First-principles data

formula & space group & system & theory & remark & result \\
\hline
1T-hafnium diselenide & #164 & Sm at the Hf position (SmHf), growth conditions giving the lowest defect formation energy & r2SCAN+rVV10 with HSE06 band edges & - & formation energy with Fermi level at valence band top (charge 0) 1.40 eV; formation energy with Fermi level at valence band top (charge -1) 1.42 eV \\
CuHg2GaS4 & I-4 & Li on Hg's site, site 2c at 0 0.5 0.25, in the growth that favours it most & r2SCAN with HSE06 band edges & - & formation energy with Fermi level at valence band top (charge +1) 1.32 eV; formation energy with Fermi level at valence band top (charge 0) 0.71 eV; formation energy with Fermi level at valence band top (charge -1) 0.74 eV \\
Sr$_4$Ta$_2$O$_9$ & #176 & vanadium at the Ta position, growth conditions giving the lowest defect formation energy & r2SCAN with HSE06 band edges & further charges may be stable & formation energy with Fermi level at valence band top (charge -4) 20.21 eV \\
Sc$_2$Se$_2$S & #12 & Fe at the Sc position (FeSc), 4g position, fractional coordinates 0, 0.34, 0, growth environment where the defect forms most readily & r2SCAN with HSE06 band edges & - & formation energy with Fermi level at valence band top (charge +1) 0.68 eV; formation energy with Fermi level at valence band top (charge 0) 0.69 eV; formation energy with Fermi level at valence band top (charge -1) 1.58 eV; formation energy with Fermi level at valence band top (charge -2) 3.20 eV \\